First-principles data

| crystal | space group | theory | result |
|---|---|---|---|
| Sc4Ni2Sn5 | P2/m | DFT (r2SCAN) | volume of the conventional unit cell (11 atoms) 226.1 Å³ |
| MgS | P3m1 | PET-MAD-S 1.6 (machine-learned potential) | volume of the conventional unit cell 272.6 Å³; number of atoms in the cell 12 |
| Tm2Ni3Si5 | Ibam | DFT (r2SCAN) | volume of the conventional unit cell (Z = 4) 580.4 Å³ |
| CuCd2GaSe4 | Cm | DFT (PBE) | volume of the conventional unit cell 418.6 Å³; number of atoms in the cell 16 |
| LiTiRhPb | F-43m | hybrid DFT (HSE06) | volume of the conventional unit cell (16 atoms) 252.6 Å³ |
| TaMo5N6 | Cm | PET-OMat-S (machine-learned potential) | volume of the conventional unit cell (Z = 2) 247.3 Å³ |
| Pb2TiZrO6 | P4/mmm | WC | volume of the conventional unit cell 132.6 Å³; number of atoms in the cell 10 |
| Ba5PdPb4 | P-1 | DFT (r2SCAN) | volume of the conventional unit cell 796.4 Å³; number of formula units Z 2 |